Calculated properties

crystal; symmetry; case; functional; result
Sn2HgMgP4; I-42m; temperature: 300; r2SCAN+rVV10; "isotope-pure κph at T = 300 K, averaged over directions (BTE, r2SCAN) 6.00 W/m-K; relative weight of four-phonon processes in the scattering of heat-conducting phonons at 300 K from r2SCAN with van der Waals interactions 22 %; phonon mean free path at 50% cumulative lattice thermal conductivity at 300 K (BTE, r2SCAN) 59.4 nm"
HgMg11As8; C2; temperature: 300; r2SCAN+rVV10; "isotope-pure κph at T = 300 K, averaged over directions (BTE, r2SCAN) 1.08 W/m-K; Γ_4ph/Γ_total of heat-carrying phonons at 300 K (r2SCAN, BTE) 13.8 %; phonon mean free path at 50% cumulative lattice thermal conductivity at 300 K (BTE, r2SCAN) 51.6 nm"
V2Ca2O7; P4_12_12; temperature: 300; r²SCAN; "isotope-pure κph at T = 300 K, averaged over directions (BTE, r2SCAN) 1.96 W/m-K; Γ_4ph/Γ_total of heat-carrying phonons at 300 K (r2SCAN, BTE) 15.8 %; phonon mean free path at 50% cumulative lattice thermal conductivity at 300 K (BTE, r2SCAN) 16.5 nm"